Calculated properties

crystal	symmetry	functional	result
HfSn2NbS8	No. 12	DFT-PBEsol	unit cell volume (24 atoms) 543.1 Å³
Cs2NaFeF6	No. 225	DFT-r2SCAN	unit cell volume (40 atoms) 662.0 Å³; volume per atom 16.55 Å³
SnGe2O6	No. 5	SevenNet-l3i5 (machine-learned potential)	unit cell volume 280.0 Å³; number of atoms in the cell 18
Au2CuPd7Sn2	No. 8	DFT-r2SCAN	unit cell volume 381.2 Å³; number of atoms in the cell 24; volume per atom 15.88 Å³